Simulation summary

FeRu3Ga2 in Amm2
functional: PET-OMat-S (machine-learned potential)
volume of the unit cell (12 atoms): 163.0 Å³

NbSSe in P-6m2
functional: PBE+D3(BJ)
unit cell volume: 119.5 Å³
number of atoms in the cell: 6

La2Si2O7 in C2/m
functional: r²SCAN+D3(BJ)-ATM
unit cell volume (Z = 2): 321.2 Å³

ScBe3AlC3 in R3m
functional: r2SCAN
conventional cell volume (hexagonal axes, 24 atoms): 217.2 Å³